DFT results

hexagonal Ag<sub>2</sub>CoSn (space group P6<sub>3</sub>/mmc) | DFT (r2SCAN) (remark: doubtful) | net magnetization: 0.37 μB/atom
tetragonal MgMnPt<sub>4</sub>Au<sub>2</sub>N<sub>2</sub> (space group I4/mmm) | PET-OMat-S (machine-learned potential) (remark: not the ground state) | lowest zone-center optical phonon frequency (negative if imaginary): 43.70 1/cm
monoclinic Cu<sub>2</sub>CdGeSe<sub>3</sub>S (space group Cm), p-type conduction | r²SCAN + SOC (remark: The undoped crystal's own electrons and holes change the coefficient by 10 μV/K or more up to 10¹⁹ per cm³ at 600 K and up to 10²⁰ at 900 K, and the second set's often at heavier doping and lower temperature too. Those values, of which some even have their sign reversed, hang on the gap, and on giving electrons and holes the same relaxation time. r2SCAN usually makes a gap too narrow. HSE06 gives these bands a gap of 0.97 eV) | Seebeck coefficient at 900 K and a carrier concentration of 1e+18 cm⁻³: -103 μV/K | Seebeck coefficient at 900 K and a carrier concentration of 1e+19 cm⁻³: 68 μV/K | Seebeck coefficient at 900 K and a carrier concentration of 1e+20 cm⁻³: 326 μV/K | Seebeck coefficient at 900 K and a carrier concentration of 1e+21 cm⁻³: 167 μV/K
glassy SiN<sub>1.333</sub>, manganese at the silicon position (Mn<sub>Si</sub>), mean across sites | hybrid DFT (HSE06) (remark: this method missed its lab check in oxides; a learned potential made the glass; only 1 of 6 sites gave a value) | vertical transition level (0 → +1) relative to the valence band maximum: -0.38 eV | vertical charge transition level below the CBM, charge 0 to +1: 4.52 eV
monoclinic RbThS<sub>2</sub>F (space group P2<sub>1</sub>/m) | r²SCAN + SOC | r2SCAN+SOC band gap: 3.39 eV
PbCl2-type barium difluoride | DFT (r2SCAN) | 1D u<sub>rms</sub>(Ba) at 298 K: 0.098 Å | 1D u<sub>rms</sub>(F) at 298 K: 0.126 Å
PbSbO2Cl (space group Cmcm) | DFT (r2SCAN) | elastic constant C<sub>44</sub>: 27.2 GPa | elastic constant C<sub>55</sub>: 15.7 GPa | elastic constant C<sub>66</sub>: 18.8 GPa
C5H9N9O2S (space group P-1) | r²SCAN+rVV10 | electron occupation of the 2p subshell per nitrogen atom: 3.3 | N 2p-band center vs. VBM (occupied states): -4.71 eV | electron occupation of the 3p subshell per sulfur atom: 2.7 | S 3p-band center vs. VBM (occupied states): -4.22 eV